Calculated properties

HSE06 run on Rb2Hg3ZnF12 (No. 166) finished: maximum magnitude of the atomic-sphere moment μ(Hg) = 0.20 μ_B, maximum magnitude of the atomic-sphere moment μ(F) = 0.12 μ_B
HSE06 run on C5H10Cl2CuN4 (P-1) finished: maximum magnitude of the atomic-sphere moment μ(Cu) = 0.68 μ_B, maximum magnitude of the atomic-sphere moment μ(Cl) = 0.14 μ_B
HSE06 run on RbMnP3O9 (No. 62) finished: maximum magnitude of the atomic-sphere moment μ(Mn) = 4.27 μ_B
HSE06 run on NaCa2CrCl8 (P2/m) finished: maximum magnitude of the atomic-sphere moment μ(Cr) = 2.77 μ_B